{"compound": "Hf2TiSiO8", "space_group": "Cmm2", "method": "PBEsol", "volume of the unit cell [Å³]": 255.8, "number of atoms in the cell": 24, "volume per atom [Å³]": 10.66}
{"compound": "beta-vanadium pentoxide", "method": "r2SCAN+D4", "volume of the unit cell [Å³]": 158.1, "number of atoms in the cell": 14}
{"compound": "TlNbOF4", "space_group": "Pmna", "method": "r2SCAN+rVV10", "volume of the unit cell (Z = 4) [Å³]": 437.9}
{"compound": "K4Na2(O2)3", "space_group": "Pbca", "method": "HSE06+D3", "volume of the unit cell (Z = 4) [Å³]": 770.9}
{"compound": "OsSi", "space_group": "Pm-3m", "method": "r2SCAN", "volume of the unit cell (Z = 1) [Å³]": 25.30}
{"compound": "B2 RuGa", "space_group": "Pm-3m", "method": "PET-MAD-S 1.6 (machine-learned potential)", "volume of the unit cell [Å³]": 26.95, "number of formula units Z": 1}
{"compound": "TlHg3O2F3", "space_group": "P63mc", "method": "r2SCAN+rVV10", "volume of the unit cell [Å³]": 293.2, "number of formula units Z": 2}
{"compound": "CsLaMo2O8", "space_group": "P-3m1", "method": "MACE-MPA-0 (machine-learned potential)", "volume of the unit cell (Z = 1) [Å³]": 293.0}
{"compound": "Ba2CN2BrI", "space_group": "Cm", "method": "r2SCAN", "volume of the unit cell (Z = 2) [Å³]": 410.4}
{"compound": "SrGaAlS4", "space_group": "P4/nbm", "method": "PBEsol", "volume of the unit cell (14 atoms) [Å³]": 320.6}
{"compound": "Rb2LiDyCl6", "space_group": "I4/m", "method": "r2SCAN+rVV10", "volume of the unit cell (20 atoms) [Å³]": 535.6}
{"compound": "Li2CrSi4O10", "space_group": "P-1", "method": "r2SCAN+U+rVV10", "volume of the unit cell (34 atoms) [Å³]": 389.0, "volume per atom [Å³]": 11.44}
{"compound": "In2GaAlN4", "space_group": "Cm", "method": "PET-MAD-S 1.6 (machine-learned potential)", "volume of the unit cell (16 atoms) [Å³]": 210.5}
{"compound": "KAs4O6I", "space_group": "P6/mmm", "method": "PET-OMAD-S (machine-learned potential)", "volume of the unit cell [Å³]": 225.5, "number of formula units Z": 1}
{"compound": "CdSn3S4", "space_group": "R-3m", "method": "MACE-MPA-0 (machine-learned potential)", "volume of the unit cell (hexagonal axes, 24 atoms) [Å³]": 575.8}
{"compound": "NaCaTa2N4", "space_group": "P2/m", "method": "r2SCAN", "volume of the unit cell [Å³]": 95.24, "number of formula units Z": 1, "volume per atom [Å³]": 11.91}